DFT results

PtIrAl in P3m1 was studied in PET-OMat-S (machine-learned potential), where its cell volume (Z = 1) equals 44.15 Å³.

pyrite-type MnTe<sub>2</sub> in Pa-3 was studied in MS2, where its cell volume equals 314.6 Å³ and its number of formula units Z equals 4.

RbOs<sub>2</sub>O<sub>6</sub> β-pyrochlore was studied in AM05, where its cell volume equals 1038 Å³ and its number of formula units Z equals 8.

CaNi4P3 in P4/mmm was studied in r²SCAN, where its cell volume (8 atoms) equals 105.3 Å³ and its volume per atom equals 13.16 Å³.

Within r2SCAN+D3(BJ), HfW<sub>2</sub>S<sub>8</sub> in P-3m1 is found to have a cell volume (11 atoms) of 278.1 Å³.

GdNi<sub>4</sub>As<sub>2</sub> in P4<sub>2</sub>/mnm was studied in SevenNet-l3i5 (machine-learned potential), where its cell volume (Z = 2) equals 199.6 Å³ and its volume per atom equals 14.26 Å³.

ScNbF<sub>7</sub> in P4<sub>2</sub>/mnm was studied in r2SCAN+rVV10, where its cell volume equals 506.2 Å³, its number of atoms in the cell equals 36 and its volume per atom equals 14.06 Å³.

Within PBEsol, ZnO in P6<sub>3</sub>mc is found to have a cell volume (Z = 4) of 94.81 Å³.

monoclinic LaTaO4 in P21/c was studied in PBE, where its cell volume (Z = 4) equals 334.9 Å³ and its volume per atom equals 13.95 Å³.

Zr<sub>2</sub>AgAl<sub>2</sub> in P4/mbm was studied in r²SCAN, where its cell volume (Z = 2) equals 191.0 Å³ and its volume per atom equals 19.10 Å³.

Within HSE06, Mn<sub>3</sub>NP in Cmcm (remark: doubtful) is found to have a cell volume (20 atoms) of 281.4 Å³.

Au<sub>2</sub>CdGeS<sub>4</sub> in Pmn2<sub>1</sub> was studied in r²SCAN, where its cell volume (Z = 2) equals 373.8 Å³ and its volume per atom equals 23.36 Å³.

Within PBE0, K2Mg(CO3)2 in R-3m is found to have a cell volume (hexagonal axes) of 404.6 Å³ and a number of atoms in the cell of 33.

Bi<sub>2</sub>SnTe<sub>4</sub> in R-3m was studied in r2SCAN+rVV10, where its cell volume (hexagonal axes, Z = 3) equals 711.9 Å³.

Within r²SCAN, Rb<sub>2</sub>Pb<sub>2</sub>O<sub>3</sub> in I2<sub>1</sub>3 is found to have a cell volume (Z = 4) of 673.1 Å³ and a volume per atom of 24.04 Å³.

TiZrNb2Si2 in I4mm was studied in r2SCAN+SOC, where its cell volume equals 207.8 Å³ and its number of formula units Z equals 2.

BeGa<sub>2</sub>O<sub>4</sub> in I-42d was studied in HSEsol, where its cell volume (Z = 4) equals 275.0 Å³ and its volume per atom equals 9.820 Å³.

Within PBE, HfNiGe in F-43m is found to have a cell volume (Z = 4) of 202.0 Å³ and a volume per atom of 16.83 Å³.

Within PBEsol, Hf<sub>6</sub>GaBi<sub>2</sub> in P-62m is found to have a cell volume (9 atoms) of 192.9 Å³.

Within LDA, Zn8S7Se in Fmm2 is found to have a cell volume of 1154 Å³ and a number of formula units Z of 4.

ZnSbO<sub>3</sub>F in Pca2<sub>1</sub> was studied in r2SCAN+rVV10, where its cell volume (Z = 4) equals 269.8 Å³.

Within r²SCAN, Pt<sub>2</sub>BeZn in P4/mmm is found to have a cell volume of 51.12 Å³, a number of formula units Z of 1 and a volume per atom of 12.78 Å³.

LaYAuZn in P4mm was studied in LAK, where its cell volume (Z = 1) equals 104.4 Å³.

Within r²SCAN, Cs<sub>3</sub>TiS<sub>3</sub> in P-1 is found to have a cell volume of 499.5 Å³ and a number of formula units Z of 2.

Within HSE06, V<sub>2</sub>MnIr<sub>9</sub> in P4/mmm (remark: not the ground state) is found to have a cell volume (12 atoms) of 165.2 Å³.

Within r²SCAN, PtSiS in Pca2<sub>1</sub> is found to have a cell volume (Z = 4) of 196.1 Å³.

Bi2ThO4Te in P4/mmm was studied in r²SCAN, where its cell volume (Z = 1) equals 146.2 Å³.

Within SevenNet-0 (machine-learned potential), Ba2MgS3 in P-6 is found to have a cell volume (Z = 1) of 233.3 Å³.

Within HSE06, CsFeGaF6 in P312 is found to have a cell volume of 165.1 Å³ and a number of formula units Z of 1.

Within SevenNet-l3i5 (machine-learned potential), TiMoCoAl<sub>5</sub> in P4/mmm is found to have a cell volume of 118.1 Å³ and a number of atoms in the cell of 8.

Within r²SCAN, Be<sub>12</sub>Pt in I4/mmm is found to have a cell volume of 218.5 Å³ and a number of formula units Z of 2.

NaBrO3 in P213 was studied in r²SCAN, where its cell volume (20 atoms) equals 297.0 Å³.